Calculated properties

Compound  Space group  Method  Remark  Result
RbHo(SO$_4$)$_2$  P$\bar{3}$, no. 147  r²SCAN  4f levels left out  energy above the convex hull 19 meV per atom; D$_{calc}$ 3.74 g/cm^3
KLiPu$_2$Cl$_8$  P2/m, no. 10  r²SCAN+U  -  energy above the convex hull 68 meV per atom; D$_{calc}$ 3.77 g/cm^3
Cs$_2$NpBr$_4$F$_2$  C2/m, no. 12  r²SCAN+rVV10  -  energy above the convex hull 41 meV per atom; cohesive energy (E$_{coh}$) 4.08 eV per atom; D$_{calc}$ 4.92 g/cm^3; heat of formation with spin-orbit effects included -2.483 eV per atom
NaCrGeSe$_3$  P2$_1$/m, no. 11  r²SCAN+rVV10  -  energy above the convex hull 17 meV per atom; cohesive energy (E$_{coh}$) 3.64 eV per atom; D$_{calc}$ 4.70 g/cm^3